- AlFeB2O6 (No. 148): DFT-LDA (remark: not the ground state; doubtful) electron effective mass m* 6.11 m₀
- ordered Zr0.5Ti0.5Zn2 (No. 216): r2SCAN meta-GGA (remark: metallic, and in good metals electrons carry most of the heat) K/G 1.58, compressional wave velocity 5.50 km s⁻¹, transverse sound velocity 3.22 km s⁻¹, Debye sound velocity v_D 3.57 km s⁻¹, T_D 424 K, amorphous limit of the lattice thermal conductivity 1.1 W/mK